Simulation summary

[r²SCAN] V2CP MAX phase: position of the reflectivity dip = 420 nm, reflectance at the dip = 41 %
[r²SCAN] Zn2Al [P-3m1]: position of the reflectivity dip = 520 nm, reflectance at the dip = 80 %
[r²SCAN] monoclinic AgRhSr2 [#11]: position of the reflectivity dip = 470 nm, reflectance at the dip = 47 %
[r²SCAN] orthorhombic La3Ge3Si2 [#63]: position of the reflectivity dip = 440 nm, reflectance at the dip = 44 %